DFT results

## amorphous Ge5Te66Se29
r2SCAN with HSE06's shift results
RI at 1550 nm: 4.200